DFT results

tetragonal LaCu3Si (I4mm, No. 107) by r2SCAN => average Bader volume per La atom 21.0 Å3, average Bader volume per Cu atom 15.5 Å3, average Bader volume per Si atom 17.9 Å3